Crystal & Space group & System & Method & Result \\
\hline
hexagonal Y₃Mg₃Pd₂Pt & P6̄2m & - & r2SCAN meta-GGA & electronic DOS at the Fermi energy 0.76 per eV per atom \\
monoclinic Cu₂Al₂SeS₃ & C2 & Cu vacancy defect (Vac_Cu), at the allowed chemical potentials that minimize its formation energy & r2SCAN with HSE06 band edges & defect formation energy at the valence band maximum (q = 0) 0.87 eV; defect formation energy at the valence band maximum (q = -1) 1.03 eV \\
hexagonal DyRhIn & P6̄2m & - & r2SCAN meta-GGA & ε′(633 nm) 0.49; imaginary part of the dielectric constant at a wavelength of 633 nm 13 \\
tetragonal CsRb₂ReO₄ & I4̄ & biaxially strained by +0.8% in the (001) plane & r2SCAN meta-GGA & lowest Γ-point phonon frequency excluding acoustic modes (imaginary reported as negative) 55.65 cm-1; ε∞ (isotropic average) 3.047; long-wavelength index of refraction (isotropic average) 1.746; birefringence n∥ − n⊥ relative to the optic axis -0.052 \\